Calculated properties

Q: What does r2SCAN with HSE06 band edges give for a cadmium antisite on the copper site (CdCu) in wurtzite-stannite Cu2CdGeS4 (space group Pmn2_1) (in the growth that favours it most) (remark: further charges may be stable)?
A: The charge-state +1 formation energy (EF at the VB maximum) is -0.23 eV and the charge-state 0 formation energy (EF at the VB maximum) is 1.42 eV.